Q: What does HSE06 + SOC give for Ag2Y2Te3Se in Cm, #8?
A: The intrinsic S(900 K) along the σ_max axis is -173 uV/K, the S (undoped, second-best conducting axis, 600 K) is 276 uV/K, the S (undoped, second-best conducting axis, 900 K) is 174 uV/K, the undoped Seebeck coefficient along the third-best conducting direction at 600 K is 836 uV/K and the undoped Seebeck coefficient along the third-best conducting direction at 900 K is 556 uV/K.

Q: What does DFT (r2SCAN) give for Zn2Ca3 in Immm, #71?
A: The Im ε_inter at ħω = 3 eV is 3.3 and the Im ε_inter at ħω = 5 eV is 2.8.

Task: estimate the hybrid DFT (HSE06) result for CaSrBa2S4 in P2/m, #10.
Answer: formation enthalpy -2.29 eV/atom

Q: What does r2SCAN+rVV10 give for a-Ge25In14Se32Te29 (remark: a learned potential made the glass)?
A: The material density is 5.274 g/cm3, the elastic modulus (E) is 27.575 GPa, the average coordination number is 3.020, the bond length averaged over all bonds is 2.637 Å and the energy of formation ΔE_f is -0.209 eV/atom.

Q: What does an optimally tuned hybrid (PBE-based) give for CaAl2O4 (monocalcium aluminate) in P2_1/m, #11?
A: The computed difference between the minimum direct gap and the fundamental gap with the optimally tuned hybrid functional is 0.00 eV, the tuned short-range exact-exchange mixing parameter is 33.6 % and the spread of the Wannier function used for tuning is 0.96 Å².

Task: estimate the DFT (r2SCAN) result for the (10-17) surface of Ca2BN2Cl in R-3m.
Answer: surface energy per unit area 0.67 J m⁻²

Q: What does DFT (r2SCAN) give for Al7CuY2 in P4mm, #99?
A: The average Bader charge of Y is 1.57 e and the average Bader charge of Cu is -2.60 e.

Task: estimate the DD-r2SCANH with spin-orbit coupling result for AgThNaAs2 in P-3m1, #164.
Answer: lowest direct band-to-band transition energy minus band gap in DD-r2SCANH 0.44 eV

Q: What does r2SCAN+U give for MnMgP2O7 in P-1, #2?
A: The E_above_hull is 40 meV per atom and the D_calc is 3.34 g/cm3.

Q: What does DFT (r2SCAN) give for AlZrY2N in P4/mmm, #123?
A: The unsigned quadrupole coupling constant (QCC) of N is 0.544 MHz and the max. NQR freq. (N) is 0.408 MHz.

Q: What does PBEsol+DMFT give for NiBaCl6 in R-3m, #166?
A: The max. long-lived d moment (PM state) is 0.019 μB and the instantaneous d-shell moment (maximum over sites) is 1.169 μB.

Q: What does r2SCAN+U give for CrGaCu2O4 in P-3m1, #164?
A: The modulus of elasticity in shear is 63.6 GPa, the elastic modulus (E) is 170 GPa, the Poisson ratio is 0.34, the D_calc is 5.96 g/cm3, the modulus of hydrostatic compression is 163 GPa and the universal anisotropy index A^U is 2.2.

Q: What does DFT (PBEsol) give for D019 Fe3Ga in P63/mmc (spins 120° order)?
A: The mean density of states in a window of roughly ±0.2 eV centred on E_F is 1.454 states/eV per atom, the maximum site-projected spin moment is 1.732 μB and the energy relative to the FM-initialized state is 212.2 meV per Fe atom.
When Fe3Ga (Fm-3m) is measured, the ordered moment is 2.18 μB (for Fe, 298 K, site D).

Task: estimate the r2SCAN+rVV10 with HSE06 band edges result for the PdSb2 (110)/In4Te3 (010) contact (remark: this method failed a lab check: a barrier's change between two metals on one substrate).
Answer: n-type SBH 0.589 eV and p-type SBH -0.122 eV

Q: What does HSE06 with spin-orbit coupling where it matters, over all directions give for Sn3Ca2O8 in C2/m, #12?
A: The CBM effective mass is 0.38 m_e.

Task: estimate the DFT (r2SCAN) result for NaCaAlF6·H2O in P21/c (remark: without LO-TO splitting).
Answer: highest Γ-point phonon frequency 3660 cm^-1